DFT results

amorphous As49Ge19S32
functional: r²SCAN+rVV10
remark: a learned potential made the glass
average Born dynamical charge of arsenic: 0.22 e
average Born dynamical charge of germanium: 2.33 e
average Born dynamical charge of sulfur: -1.69 e

amorphous Zn77W14Ga9 oxide
functional: r²SCAN+rVV10
remark: a learned potential made the glass
average Born dynamical charge of gallium: 2.90 e
average Born dynamical charge of oxygen: -2.02 e
average Born dynamical charge of tungsten: 5.28 e
average Born dynamical charge of zinc: 2.17 e